Simulation summary

Task: estimate the HSE06+D3 result for pentaerythritol (C5H12O4) (at 8 GPa).
Answer: calculated minimum vertical band gap 7.311 eV and orientationally averaged effective hole mass (harmonic average) 1.779 m_e